| Formula | Method | Remark | Result |
|---|---|---|---|
| film of CoPt (101) on Rb2PtC2 (11-20), coincidence cell 2 | r2SCAN+rVV10 | this method failed a lab check: work of separation | work of separation 1.17 J m-2 |
| Pa-3 SrN2O6(100) on Pca21 ZrO2(110) | r2SCAN+rVV10 | - | work of separation 0.667 J m-2; shortest nearest-neighbour distance across the interface 2.28 Å; dipole-induced potential shift at the interface 0.592 eV |